Simulation summary

Pt6B in C2/c was studied in r2SCAN meta-GGA, where its intraband plasma energy at the r2SCAN level equals 5.81 eV, its 300 K resistivity of 8-nm-wide square nanowires calculated with the r²SCAN functional equals 22.2 μΩ cm, its r2SCAN electron-phonon resistivity at 77 K in the Ziman approximation equals 3.34 μΩ cm, its electron momentum relaxation time at 300 K (Drude model) equals 9.4 fs, its temperature coefficient of the phonon-limited resistivity at 300 K in r2SCAN equals 0.347 % per K and its ρ_max/ρ_min over crystal directions in r2SCAN equals 1.24.
Hf5B6 in #65 was studied in r2SCAN meta-GGA, where its intraband plasma energy at the r2SCAN level equals 4.29 eV, its 300 K resistivity of 8-nm-wide square nanowires calculated with the r²SCAN functional equals 16.2 μΩ cm, its r2SCAN electron-phonon resistivity at 77 K in the Ziman approximation equals 2.29 μΩ cm, its Drude mean free time of electrons at 300 K from the r2SCAN functional equals 13.4 fs, its temperature coefficient of the phonon-limited resistivity at 300 K in r2SCAN equals 0.426 % per K and its ρ_max/ρ_min over crystal directions in r2SCAN equals 3.63.